First-principles data

Sr3Pt4Si2 (010) (C2/m), outermost layer Sr3Pt4Si2, subsurface Sr3Pt4Si2 by r2SCAN -> Δz of surface Sr (positive away from the slab center) 0.04 Å, Δz of surface Pt (positive away from the slab center) -0.17 Å, Δz of surface Si (positive away from the slab center) -0.04 Å
Ti3N (P6322) by WC -> lowest zone-centre optic mode frequency (negative when imaginary) 125.4 cm⁻¹
LaTe (P63/mmc) by r2SCAN+rVV10 -> absolute value of the spin moment μ_S at the La site (SOC included) 0.20 μB
amorphous Al51Si49 oxynitride with 22% N by r2SCAN+rVV10 (remark: a learned potential made the glass) -> electronic contribution to the dielectric constant 2.89, static permittivity ε_s 7.32
K2MgH4 (I4/mmm), K self-interstitial, in equilibrium with the phases into which the crystal would decompose by r2SCAN with HSE06 band edges -> formation energy (charge +1, Fermi level at VBM) -0.69 eV, formation energy (charge 0, Fermi level at VBM) 3.46 eV
LiSr2ScB4O10 (P21/c) by r2SCAN -> E above hull 0.0 meV per atom, cohesion energy 6.47 eV per atom, density ρ 3.57 g cm⁻³
HfRh2Sn2 (I4/mmm) by r2SCAN -> magnetic moment per atom 0.00 μB/atom
KLa2CuS4 (Cmcm) by r2SCAN+rVV10 -> pressure coefficient of the band gap dE_g/dP -31.5 meV/GPa, calculated band gap volume deformation potential 1.59 eV, calculated dE_g^dir/d ln V 1.40 eV, K 50.5 GPa
Y2Ag3Cd3 (R3m) by r2SCAN -> bare plasma frequency ω_pl 4.35 eV, v_F,rms 5.44 ×10⁵ m/s, interconnect figure of merit ρλ 15.8 ×10⁻¹⁶ Ω m², smallest intraband plasma frequency 4.29 eV, ħω_p (max) 4.45 eV, ρ × λ (best axis) 15.5 ×10⁻¹⁶ Ω m²
alpha-quartz SiO2, complex of a Ga-on-Si substitution and Li at an interstitial site by PBE0 (remark: Ga_Si–Li_i(-2) can rearrange into a lower defect; the host may rearrange around Ga_Si–Li_i(-2); some electrons of Ga_Si–Li_i(-2) may be the host's own; Ga_Si–Li_i can rearrange into a lower defect; the host may rearrange around Li_i(-1)) -> binding energy of the complex (Ga_Si^{-1} + Li_i^{-1} ⇌ (Ga_Si-Li_i)^{-2}, energy released on pairing) 0.07 eV
AgBi3O6 (P2/m), on the lattice of CuBi3O6 by DSH -> calculated minimum direct energy gap 2.128 eV
amorphous 24.2Y2O3-46SiO2-29.8SrO (mol%) by r2SCAN (remark: a learned potential made the glass) -> formation energy E_f -3.393 eV per atom
YTiAu6 (Pmm2) by r2SCAN -> ΔE_f -0.54 eV per atom
AgPSe3 (C2/m), electron carriers by HSE06+SOC -> maximum S²σ/τ at 300 K 17 ×10¹⁰ W/(m K² s), maximum S²σ/τ at 600 K 38 ×10¹⁰ W/(m K² s), maximum S²σ/τ at 900 K 50 ×10¹⁰ W/(m K² s)
gamma-BiB3O6 (P21/c) by r2SCAN shifted to the HSE06 gap -> real part of the refractive index at 589 nm with the electric field 6° off the a axis 1.98, refractive index along the b axis at 589 nm 1.98, refractive index at 589 nm nearly normal to the ab plane 2.03 [observed: BiB3O6 (C2): refractive index 1.7806 (at 589 nm, least principal value)]
Ta4W3Mo4 (110) (C2/m), 4.4 Å film by PBEsol -> electronic DOS in a window of about ±0.2 eV centered on the Fermi energy 1.072 states/eV per atom
RbAg2NbCl8 (P-1) by r2SCAN+rVV10 -> hole mass m_h at 22 degrees from [1−1−1] 0.84 m0, hole mass m_h at 2 degrees from [11−1] 3.6 m0, hole mass m_h at 22 degrees from [1−11] 9.3 m0
Ag(NO3)2 (P21/c) by r2SCAN+rVV10 -> V_zz at the Ag nucleus -2.32 ×10²¹ V/m², (V_xx − V_yy)/V_zz at the Ag site 0.78, V_zz at the N nucleus 0.98 ×10²¹ V/m², (V_xx − V_yy)/V_zz at the N site 0.72, magnitude of e²qQ/h at the N site 0.484 MHz, N NQR frequency ν_NQR (highest line) 0.450 MHz
SrCa2Cu2 (P4/mbm) by r2SCAN -> average atomic basin volume of strontium from Bader analysis 31.0 Å³, average atomic basin volume of calcium from Bader analysis 18.0 Å³, average atomic basin volume of copper from Bader analysis 36.5 Å³
Ga4As3P (P-43m), As on P's site, in the growth that favours it most by r2SCAN with HSE06 band edges -> formation energy ΔE_f with the Fermi level at the center of the bandgap -0.03 eV
MgSnN2 (Cmmm), wavelength: 470, thickness: 500, diameter: 20, bias: 1.2, gap: HSE06, bands: semilocal by a photodiode's simulation (drift-diffusion, with HSE06's gap and AMSET on r2SCAN's bands) -> photodiode 3 dB bandwidth 46.86 GHz, quantum efficiency at a wavelength of 470 nm 97 %, bandwidth-efficiency product 45.37 GHz, J_sat 9062.3 A/cm²
Ca2YNbO6 (P21/c) by r2SCAN -> single-axis rms displacement u_rms (Ca, 0 K) 0.050 Å, single-axis rms displacement u_rms (Y, 0 K) 0.035 Å, single-axis rms displacement u_rms (Nb, 0 K) 0.032 Å, single-axis rms displacement u_rms (O, 0 K) 0.059 Å
CsRbAuSb (P21/m), on the lattice of CsRbAgSb by r2SCAN -> lowest zone-centre optic mode frequency (negative when imaginary) 31.17 cm⁻¹
ZnAlAsSe (R3m) by r2SCAN -> Kurtz–Perry effective second-harmonic generation coefficient d_KP 22.2 pm/V, max. d_SHG (all polarizations parallel) 30.8 pm/V, Miller's delta 0.089 pm/V
amorphous 65.8SiO2-20.1Y2O3-14.1B2O3 (mol%) by r2SCAN+rVV10 (remark: a learned potential made the glass) -> electronic contribution to the dielectric constant 2.72, static permittivity ε_s 7.45
La2AgSnSe5 (Cmc21) by r2SCAN+rVV10 -> average net Bader charge per Ag atom 0.22 e, average net Bader charge per La atom 1.83 e, average net Bader charge per Sn atom 1.09 e, average net Bader charge per Se atom -0.99 e
Al5Sb3Te3 (Pmm2) by the study of doping limits (r2SCAN, against HSE06's band edges) -> n-type doping limit below the conduction band minimum 0.12 eV, p-type dopability limit above the valence band edge -0.03 eV
Rb2O2 (Immm) by r2SCAN shifted to the HSE06 gap -> static refractive index n(0) 1.61, ε_∞ 2.58, refractive index at 589 nm 1.63, optical birefringence (λ → ∞) 0.118, birefringence Δn at 589 nm 0.128, V-number 32
Na4CdAs2 (11-20) (R-3m), 7.7 Å film by PBEsol -> valence band maximum below the vacuum level 3.63 eV
LaPdGeN (P4/nmm) by r2SCAN -> shortest Ge–N distance 1.89 Å, shortest La–N distance 2.37 Å, shortest Pd–Ge distance 2.48 Å
MgIn5Ga (P4/mmm) by r2SCAN -> V_zz at the Mg nucleus 0.14 ×10²¹ V/m², (V_xx − V_yy)/V_zz at the Mg site 0.00, magnitude of e²qQ/h at the Mg site 0.678 MHz, Mg NQR frequency ν_NQR (highest line) 0.204 MHz, V_zz at the Ga nucleus 0.91 ×10²¹ V/m², (V_xx − V_yy)/V_zz at the Ga site 0.00
Rb2PbSi3O9 (P63/m) by r2SCAN -> shortest Si–O distance 1.60 Å, shortest Pb–O distance 2.14 Å, shortest Rb–O distance 2.90 Å